the relaxation of a second structure type (r²SCAN) predicts that NaHgP (space group P63/mmc) has a ΔE_g^DFT (initial phase → half-Heusler) of 0.00 eV and a ΔV/V_initial (initial phase → half-Heusler) of -5.5 %.